Simulation summary

- orthorhombic ScPtGa2 (space group No. 63): DFT (r2SCAN) Bader partial charge averaged over Sc sites 1.62 e, Bader partial charge averaged over Pt sites -1.74 e, Bader partial charge averaged over Ga sites 0.06 e
- tetragonal BaCoGe (space group No. 129): r2SCAN+rVV10 Bader partial charge averaged over Ba sites 0.94 e, Bader partial charge averaged over Co sites -0.09 e, Bader partial charge averaged over Ge sites -0.85 e
- YIr3Ge2 (space group P6/mmm): DFT (r2SCAN) Bader partial charge averaged over Y sites 1.90 e, Bader partial charge averaged over Ir sites -0.90 e, Bader partial charge averaged over Ge sites 0.40 e
- hexagonal LaNiRh (space group No. 187): DFT (r2SCAN) Bader partial charge averaged over La sites 1.53 e, Bader partial charge averaged over Ni sites -0.50 e, Bader partial charge averaged over Rh sites -1.03 e
- rhombohedral Ba2Sr(AsO4)2 (space group No. 166): DFT (r2SCAN) Bader partial charge averaged over Ba sites 1.64 e, Bader partial charge averaged over Sr sites 1.70 e, Bader partial charge averaged over As sites 2.79 e, Bader partial charge averaged over O sites -1.32 e
- trigonal RhSn4 (space group No. 152): DFT (r2SCAN) Bader partial charge averaged over Rh sites -0.89 e, Bader partial charge averaged over Sn sites 0.22 e
- cubic Sr8AsN4 (space group No. 216): r2SCAN+rVV10 Bader partial charge averaged over Sr sites 1.32 e, Bader partial charge averaged over As sites -2.06 e, Bader partial charge averaged over N sites -2.02 e
- Ba2AgP (space group R3m): r2SCAN+rVV10 Bader partial charge averaged over Ba sites 1.29 e, Bader partial charge averaged over Ag sites -0.78 e, Bader partial charge averaged over P sites -1.80 e
- orthorhombic LaGeSi (space group No. 74): DFT (r2SCAN) Bader partial charge averaged over La sites 1.45 e, Bader partial charge averaged over Ge sites -0.80 e, Bader partial charge averaged over Si sites -0.66 e
- hexagonal Y4Al3 (space group No. 191): DFT (r2SCAN) Bader partial charge averaged over Y sites 0.82 e, Bader partial charge averaged over Al sites -1.10 e
- monoclinic RhPt2Cu8 (space group No. 12): DFT (r2SCAN) Bader partial charge averaged over Rh sites -0.39 e, Bader partial charge averaged over Pt sites -0.55 e, Bader partial charge averaged over Cu sites 0.19 e
- tetragonal MgVRhIr (space group No. 99): DFT (r2SCAN) Bader partial charge averaged over Mg sites 1.59 e, Bader partial charge averaged over V sites 1.29 e, Bader partial charge averaged over Rh sites -1.34 e, Bader partial charge averaged over Ir sites -1.54 e
- Mg5Ag4In (space group P4/mmm): DFT (r2SCAN) Bader partial charge averaged over Mg sites 1.54 e, Bader partial charge averaged over Ag sites -1.61 e, Bader partial charge averaged over In sites -1.26 e
- tetragonal HfPd5Sn (space group No. 123): DFT (r2SCAN) Bader partial charge averaged over Hf sites 1.86 e, Bader partial charge averaged over Pd sites -0.51 e, Bader partial charge averaged over Sn sites 0.66 e
- orthorhombic SrRhGa2 (space group No. 62): DFT (r2SCAN) Bader partial charge averaged over Sr sites 1.31 e, Bader partial charge averaged over Rh sites -1.08 e, Bader partial charge averaged over Ga sites -0.12 e
- monoclinic Rb3Sr2SbO6 (space group No. 12): DFT (r2SCAN) Bader partial charge averaged over Rb sites 0.81 e, Bader partial charge averaged over Sr sites 1.58 e, Bader partial charge averaged over Sb sites 2.91 e, Bader partial charge averaged over O sites -1.42 e